First-principles data

At the r²SCAN+rVV10 level, W3Te2S4 [P3m1] shows a volume of the unit cell (9 atoms) of 188.7 Å³.

At the HSE level, YRu2GeSi [Fmm2] shows a unit cell volume of 338.4 Å³ and a number of atoms in the cell of 20.

According to DFT-LDA, TiRuAl [P-62m] has a cell volume V of 130.5 Å³ and a number of formula units Z of 3.

According to MACE-MPA-0 (machine-learned potential), Ba2PbSnO6 [Fm-3m] has a unit cell volume of 620.8 Å³ and a number of formula units Z of 4.

At the HSE level, K2CdSnBr6 [R3] shows a conventional cell volume (hexagonal axes) of 1052 Å³, a number of formula units Z of 3 and a volume per atom of 35.07 Å³.

At the HSE06+D3(BJ) level, Ga2Te4Se [C2/m] shows a cell volume of 393.2 Å³ and a number of atoms in the cell of 14.

According to GGA-PBEsol, HgCN2 [R-3m] has a volume of the conventional unit cell (hexagonal axes) of 166.8 Å³ and a number of formula units Z of 3.

According to GGA-PBE, BaSrO2 [P4/mmm] has a conventional cell volume of 79.48 Å³, a number of atoms in the cell of 4 and a volume per atom of 19.87 Å³.

At the MACE-MPA-0 (machine-learned potential) level, Ba2SbTaO6 [Fm-3m] shows a unit cell volume (Z = 4) of 636.1 Å³ and a volume per atom of 15.90 Å³.

At the SevenNet-0+D3(BJ) (machine-learned potential) level, GaPO4 [I-4] shows a unit cell volume (12 atoms) of 177.7 Å³.

At the r²SCAN level, CsRbSn2 [C2/c] shows a volume of the unit cell of 1506 Å³ and a number of formula units Z of 8.

According to r²SCAN+rVV10, CsRbZnI4 [P2_1/m] has a unit-cell volume of 607.2 Å³, a number of formula units Z of 2 and a volume per atom of 43.37 Å³.